Calculated properties

We ran r²SCAN on Na2CuO2 (Cmc21) and found that its unit cell volume (20 atoms) is 241.2 Å³. We ran r²SCAN on Cu5Hg4Si (Cmmm) and found that its unit-cell volume (Z = 2) is 345.8 Å³. When PtAu5 (C2/m) is calculated with r²SCAN, the volume of the conventional unit cell (12 atoms) is 205.8 Å³ and the volume per atom is 17.15 Å³. We ran r²SCAN on ordered In0.5Al0.5P0.5As0.5 (Pmn21) and found that its unit cell volume (8 atoms) is 193.5 Å³ and its volume per atom is 24.19 Å³.